| crystal | space group | method | K_0 [GPa] |
|---|---|---|---|
| LaPt2Zn2 | P4/mmm | DFT (PBEsol) | 124 |
| NaMo3Se3 | P63/m, hexagonal | r²SCAN+rVV10 | 47 |
| C10H7F2MnO2 | P-1, triclinic | r²SCAN+rVV10 | 13 |
| Ni3PtSi8 | Pm-3m | DFT (r2SCAN) | 161 |